According to the study of adsorption in HSE06 (starting from r2SCAN's structures), the (0001) facet of Mg2 N4 Ti5 (space group P-3m1, trigonal) has a Cl adsorption energy (HSE06) of -1.98 eV, an OH adsorption energy (HSE06) of -1.67 eV and a HSE06 adsorption energy difference E_ads(Cl) − E_ads(OH) of -0.30 eV.